{"compound": "orthorhombic MgGeN2", "space_group": "Pna21", "method": "r2SCAN", "Eb (hydrogenic donor) [meV]": 52.2, "hydrogenic donor radius [Å]": 15.8, "ε_static (point-charge screening)": 8.7}